Computed values

1. Hf3Co2Ru [P4/mmm, #123]: r2SCAN V/N 16 Å^3/atom
2. SmCoSi3 [I4mm, #107]: r2SCAN (remark: metallic, and in good metals electrons carry most of the heat) bulk modulus divided by modulus of rigidity 1.65, longitudinal sound velocity 6.16 km s⁻¹, transverse wave speed cT 3.57 km s⁻¹, average elastic wave velocity vm 3.96 km s⁻¹, Debye temperature 469 K, κL,min 1.2 W/(m K)
3. SrZn2As2 [P-3m1], Fe on Zn's site: r2SCAN with HSE06 band edges (+1/0) level relative to the valence band maximum 0.17 eV, (+1/0) level's depth below the conduction band minimum 0.97 eV, (0/-1) level relative to the valence band maximum 0.85 eV, (0/-1) level's depth below the conduction band minimum 0.29 eV
4. rhombohedral NdOF [R-3m]: r2SCAN modulus of rigidity (G) 62.0 GPa, E-modulus 161 GPa, Poisson ratio 0.30, calculated density 6.63 g/cm^3, modulus of hydrostatic compression 133 GPa, elastic anisotropy index Aᵁ 0.17; vs experimental value: NdOF (phase not stated): density = 6.69 g/cm³
5. Bi2OSe2 [P4/nmm, #129]: r2SCAN shifted to the HSE06 gap + spin-orbit coupling computed absorption onset energy minus bandgap 0.00 eV, α at 589 nm (direct transitions only) 52 per μm, ideal PCE at 0.5 μm absorber thickness (direct transitions only) 15.0 %
6. Ag5Sn [Cmmm, #65]: vdW-DF2 (remark: doubtful: it relaxed to a cell whose proportions differ from the given one's by over 8%) mean density of states in a window of roughly ±0.2 eV centred on EF 0.360 states/eV per atom
7. NaBa3BiO6 [R-3c]: r2SCAN Ba 5p orbital occupancy per atom 5.9, barycentre of the filled part of the Ba 5p band referenced to the valence band edge Ev -10.47 eV, Bi 6s orbital occupancy per atom 1.0, barycentre of the filled part of the Bi 6s band referenced to the valence band edge Ev -7.84 eV, Bi 6p orbital occupancy per atom 1.2, barycentre of the filled part of the Bi 6p band referenced to the valence band edge Ev -3.07 eV
8. C14H16N2O6Zn [P-1, #2]: r2SCAN+rVV10 bulk elastic modulus 15 GPa